Compound & Space group & Case & Method & Remark & ΔH$_f$ (E$_F$ = E$_{VBM}$ + E$_g$/2) [eV] \\
\hline
CaGa2O4 & Pna21 & interstitial O, in the growth that favours it most & r²SCAN with HSE06 band edges & - & 2.11 \\
Ga$_7$BN$_8$ & Cm, No. 8 & vacancy on the gallium sublattice (V$_{\mathrm{Ga}}$), 4b site (0.34, 0.24, 0.17), under growth conditions most favorable to the defect & r²SCAN with HSE06 band edges & further charges may be stable & 5.92 \\
ordered MgTe$_{0.5}$Se$_{0.5}$ & P3m1, No. 156 & selenium self-interstitial (Se$_{\mathrm{i}}$), under the most favorable growth conditions for the defect & r²SCAN+rVV10 with HSE06 band edges & - & 2.15 \\
potassium orthostannate & P$\bar{1}$, No. 2 & potassium self-interstitial (K$_{\mathrm{i}}$), under the most favorable growth conditions for the defect & r²SCAN with HSE06 band edges & - & -0.47 \\
RbKS & Pnma, No. 62 & phosphorus substituting for sulfur (P$_{\mathrm{S}}$), under the most favorable growth conditions for the defect & r²SCAN+rVV10 with HSE06 band edges & - & 0.86 \\
SrSnO3 & Cmcm & Ni on Sn's site, in the growth that favours it most & r²SCAN with HSE06 band edges & further charges may be stable & 1.79 \\
MgGa2SnAs4 & I-42m & Sb on Sn's site, in the growth that favours it most & r²SCAN+rVV10 with HSE06 band edges & - & 0.65 \\
half-Heusler ScPdSb & F$\bar{4}$3m, No. 216 & vacancy on the palladium sublattice (V$_{\mathrm{Pd}}$), under the most favorable growth conditions for the defect & r²SCAN with HSE06 band edges & further charges may be stable & 0.59 \\
Cu$_2$ZrTe$_3$ & C2/m, No. 12 & zirconium-on-copper antisite (Zr$_{\mathrm{Cu}}$), most favourable growth environment for this defect, position 4i, (x, y, z) = (0.05, 0, 0.15) & r²SCAN+rVV10 with HSE06 band edges & further charges may be stable & 2.19 \\
MgCuAs & P4/nmm, No. 129 & lithium substituting for magnesium (Li$_{\mathrm{Mg}}$), under the most favorable growth conditions for the defect & r²SCAN with HSE06 band edges & Its formation energy is below zero at every Fermi level, so either the crystal takes up this defect in bulk, or a competing phase that would limit it isn't listed & -0.34 \\
GaSe$_2$ & P1, No. 1 & iodine substituting for selenium (I$_{\mathrm{Se}}$), Wyckoff 1a (0.4, 0.49, 0.43), at the chemical potential limit that most favors the defect & r²SCAN+rVV10 with HSE06 band edges & - & 1.70 \\
AgAuTeSe$_3$ & P2$_1$/m, No. 11 & arsenic substituting for selenium (As$_{\mathrm{Se}}$), Wyckoff site 2e at 0.4, 0.25, 0.35, growth conditions giving the lowest defect formation energy & r²SCAN+rVV10 with HSE06 band edges & - & 0.73 \\
strontium hydroxide & Pnma, No. 62 & fluorine substituting for oxygen (F$_{\mathrm{O}}$), Wyckoff 4c, x = 0.39, y = 0.25, z = 0.35, in the chemical potential limit that most favors the defect & r²SCAN with HSE06 band edges & - & 0.69 \\
X1-lanthanum oxyorthosilicate & - & hydrogen in an interstitial position (H$_{\mathrm{i}}$), under the most favorable growth conditions for the defect & r²SCAN with HSE06 band edges & further charges may be stable & 1.17 \\
Lu6Ge4O17 & P2/c & interstitial H, in the growth that favours it most & r²SCAN with HSE06 band edges & - & 0.70 \\
monoclinic silicon arsenide & - & tin substituting for arsenic (Sn$_{\mathrm{As}}$), most favourable growth environment for this defect, position 4i, (x, y, z) = (0.04, 0, 0.32) & r²SCAN+rVV10 with HSE06 band edges & - & 0.89 \\
Hf3N4 & C2/m & C on N's site, site 4i at 0.38 0 0.11, in the growth that favours it most & r²SCAN with HSE06 band edges & - & 2.14 \\
Ca$_2$P$_2$S$_6$ & P2$_1$/c, No. 14 & vacancy on the phosphorus sublattice (V$_{\mathrm{P}}$), under the most favorable growth conditions for the defect & r²SCAN with HSE06 band edges & - & 1.70 \\
ZnBeTe2 & Pmn21 & N on Te's site, site 2a at 0 0.43 0.86, in the growth that favours it most & r²SCAN+rVV10 with HSE06 band edges & - & 2.14 \\
Pb3ZrTi2O9 & Cm & Bi on Pb's site, site 2a at 0 0 0, in the growth that favours it most & r²SCAN with HSE06 band edges & further charges may be stable & -0.12 \\
Ba$_3$Hf$_2$O$_7$ & I4/mmm, No. 139 & vacancy on the barium sublattice (V$_{\mathrm{Ba}}$), Wyckoff site 4e at 0, 0, 0.19, growth conditions giving the lowest defect formation energy & r²SCAN with HSE06 band edges & - & 0.58 \\
CaIn$_2$F$_8$ & C2/m, No. 12 & tin substituting for indium (Sn$_{\mathrm{In}}$), under the most favorable growth conditions for the defect & r²SCAN with HSE06 band edges & - & -1.06 \\
Ca$_6$SnO$_8$ & Fm$\bar{3}$m, No. 225 & nitrogen substituting for oxygen (N$_{\mathrm{O}}$), Wyckoff site 24e at 0.22, 0, 0, growth conditions giving the lowest defect formation energy & r²SCAN with HSE06 band edges & - & 3.39 \\
LaPdBi & F-43m & O on Bi's site, in the growth that favours it most & r²SCAN+rVV10 with HSE06 band edges & - & 3.54 \\